Computed values

Within r2SCAN with HSE06's shift, a-Al–P–Si–O (21.6 at.% Al, 8.9 at.% P, 5 at.% Si and 64.5 at.% O) (remark: a learned potential made the glass) is found to have a computed band gap energy by the Tauc method of 6.554 eV and a refractive index (633 nm) of 1.565.
Within r2SCAN+rVV10 shifted to the HSE06 gap, Ag₂AlSbTe₄ (I4̄) is found to have a computed absorption threshold measured from the band-gap energy of 0.27 eV, an absorption threshold for vertical transitions at α = 10 μm⁻¹ of 1.57 eV, a direct absorption coefficient at 589 nm of 18 per μm and a photovoltaic efficiency limit of a 0.5 μm film from direct optical transitions of 24.8 %.
Within r2SCAN with HSE06 band edges, Asᵢ in Ag₂VO₂(AsO₄) (P1̄) (remark: further charges may be stable) is found to have a (+/-) level relative to the valence band maximum of 2.33 eV and a (+/-) level's depth below the conduction band minimum of 0.58 eV.
Within HSE06 + SOC, p-type carriers in La₄PdO₇ (C2/m) is found to have a peak τ-scaled power factor σS²/τ at 300 K of 14 ×10¹⁰ W/(m K² s), a peak τ-scaled power factor σS²/τ at 600 K of 19 ×10¹⁰ W/(m K² s) and a peak τ-scaled power factor σS²/τ at 900 K of 22 ×10¹⁰ W/(m K² s).
RuPt₅ (C2/m) was studied in r²SCAN, where its zz component of the Ru electric-field-gradient tensor in its principal axis system equals 1.06 ×10²¹ V/m², its Ru quadrupolar coupling constant C_Q (absolute value) equals 11.8 MHz and its highest Ru NQR frequency equals 3.45 MHz.
Within r2SCAN+U, RbMgUBr₆ (P3̄1c) is found to have a m_e* of 6.30 m_0.
Within SevenNet-0 (machine-learned potential), Pd₅Au₂Cu (I4/mmm) is found to have a volume per atom of 16 Å3/atom.
Ta₂V₃Pt (P6₃/mmc) was studied in r²SCAN, where its mean Bader basin volume V_Bader of Ta equals 16.5 Å³, its mean Bader basin volume V_Bader of V equals 12.0 Å³ and its mean Bader basin volume V_Bader of Pt equals 21.8 Å³.
N_{O} in BaGeTeO₆ (P312) (Δμ at the growth limit of lowest defect ΔH_f) was studied in r2SCAN with HSE06 band edges, where its formation energy in the +1 charge state with the Fermi level at the valence band maximum equals 2.85 eV, its formation energy in the 0 charge state with the Fermi level at the valence band maximum equals 4.25 eV and its formation energy in the -1 charge state with the Fermi level at the valence band maximum equals 7.23 eV.
Within HSE06 + SOC, Ge/Si on Si0.5Ge0.5(001) is found to have an electron barrier from Ge into Si of -0.674 eV, a hole barrier from Ge into Si of 0.785 eV, a computed band gap of Ge of 0.681 eV and a computed band gap of Si of 0.793 eV. When the interface of Si with Ge is measured, the conduction band offset is 0.24 eV (in size, 298 K, n-Ge on p-Si heterojunction, capacitance-voltage) and the valence band offset is 0.83 eV (Ge's edge is the higher, (100) face, pseudomorphic, strained Ge on Si substrate, X-ray photoelectron spectroscopy).
C on As's site in Ca8AsP3I4 (R-3m) was studied in DD-RSH-CAM, where its (+/0) level relative to the valence band maximum equals 0.78 eV, its (+/0) level's depth below the conduction band minimum equals 1.97 eV, its (0/-) level relative to the valence band maximum equals 1.48 eV and its (0/-) level's depth below the conduction band minimum equals 1.27 eV.
PdNi₅ (P6̄m2) was studied in GGA-PBEsol, where its average DOS within approximately ±0.2 eV of the Fermi level equals 2.001 states/eV per atom, its spin polarisation in the vicinity of the Fermi level equals -81.79 %, its Hill-averaged shear modulus G_H equals 76.53 GPa, its Young's modulus (Voigt–Reuss–Hill average) equals 205.6 GPa, its stiffness matrix element C11 equals 341.6 GPa and its stiffness matrix element C12 equals 165.8 GPa.